With DFT-r2SCAN, we obtain for YBiO4 (P2/c, monoclinic) a conventional cell volume of 157.9 Å³ and a number of formula units Z of 2.
Calculations on GePbSi2C3Sn (Cm, monoclinic) with vdW-DF3-opt1 yield a conventional cell volume of 254.1 Å³, a number of formula units Z of 2 and a volume per atom of 15.88 Å³.